Computed values

According to DFT-PBE, PdI5Cl (space group #46) has a net magnetic moment of 0.00 μB per formula unit.
According to hybrid DFT (HSE06), HgSO4 (space group Pmn21) has a total spin moment of 0.00 μB per formula unit.
According to hybrid DFT (HSE06), CaFe2O4-type CaGa2O4 has a total spin moment per formula unit of 0.00 μB.
According to DFT (r2SCAN), Ir4Si3 (space group #164) has a total spin moment of 0.00 μB/formula unit.
According to DFT (r2SCAN), Y2PtGe (space group #38) has a total spin moment per formula unit of 0.00 μB.
At the DFT (r2SCAN) level, CaBi2Br2 (space group #164) shows a net moment per formula unit of 0.00 μB.
At the DFT (r2SCAN) level, NaFeS2 (space group #160) shows a net moment of 0.00 μB/formula unit.
At the DFT (r2SCAN) level, Na3AsS4 (space group #31) shows a total magnetic moment of 0.00 μB per formula unit.
At the r2SCAN+rVV10 level, K2AuBi (space group #63) shows a total magnetic moment of 0.00 μB per formula unit.
At the DFT (r2SCAN) level, Ba2MgIn (space group Imm2) shows a total magnetic moment of 0.10 μB per formula unit.
According to hybrid DFT (HSE06), chalcopyrite CuAlS2 has a net magnetic moment of 0.00 μB/formula unit.
At the DFT (r2SCAN) level, BaZr8Te9 (space group P-6m2) (remark: the magnetic order is undecided) shows a total spin moment of 0.22 μB per formula unit.
At the r2SCAN+rVV10 level, MoCo4Al3 (space group #123) (remark: another spin order may be lower) shows a net moment per formula unit of 3.13 μB.
At the r2SCAN+U+rVV10 level, Ca3MnO2(OH)5 (space group P-1) shows a magnetic moment of 0.00 μB/formula unit.
According to rev-vdW-DF2, Rb2NbVO2I8 (space group #2) has a total spin moment of 0.50 μB/formula unit.
According to r2SCAN+D4, ScPtAs (space group #216) has a net magnetic moment of 0.00 μB per formula unit.
According to DFT (r2SCAN), LaMn4Co3O12 (space group Im-3) (remark: another spin order may be lower) has a total spin moment of 21.98 μB/formula unit.
According to r2SCAN+rVV10, Sr2Al4PoTe7 (space group C2) has a net magnetic moment of 0.00 μB per formula unit.
At the PBE+U level, Ca3Ni2O6 (space group #167) shows a total spin moment of 2.00 μB/formula unit.
According to rev-vdW-DF2, K2MgH4 (space group #139) has a net moment of 0.00 μB/formula unit.
According to DFT (r2SCAN), Ti5Ta2Re3Ni2Cu6 (space group #123) (remark: the magnetic order is undecided) has a magnetic moment of 0.58 μB/formula unit.
According to r2SCAN+rVV10, Y3GeS2 (space group #164) has a magnetic moment of 0.00 μB per formula unit.
At the r2SCAN+U+rVV10 level, MnC2O4 (space group #14) shows a magnetic moment of 0.00 μB per formula unit.
At the r2SCAN+rVV10 level, MnS2 (space group P-3m1) (remark: the magnetic order is undecided) shows a total spin moment per formula unit of 3.0 μB.